Simulation summary

Compound, Theory, Interface energy E_int [J m-2]
"Hf₅Si₃/Si(001) interface, with segregated Sb", r2SCAN meta-GGA, 0.93